DFT-r2SCAN gives the (100) monoclinic W₅Ta surface (#12) (4.8 Å thin film) a workfunction of 4.12 eV.